Simulation summary

| Compound | Symmetry | Method | Remark | Result |
|---|---|---|---|---|
| intermetallic NiRhIr | C2/m, monoclinic | r2SCAN meta-GGA | - | magnon bandwidth 331 meV |
| intermetallic BaFe₂Al₉ | P6/mmm, hexagonal | r2SCAN meta-GGA | With all its spins parallel, the crystal lies 29 meV per spin above this order in r2SCAN, which is far less than in the model. So its spins don't follow the model, and none of these values can be relied on | magnon bandwidth 289 meV; fastest magnon speed 110 km/s; slowest magnon speed 85 km/s |
| HfTiZnIn | P4mm | r2SCAN meta-GGA | - | magnon bandwidth 314 meV |